| compound | space group | functional | result |
|---|---|---|---|
| Pb2ScNbO6 | Pmm2 | DFT-LDA | conventional cell volume 132.4 Å³; number of formula units Z 1; volume per atom 13.24 Å³ |
| ScP | Fm-3m | DFT-LDA | conventional cell volume 141.3 Å³; number of formula units Z 4 |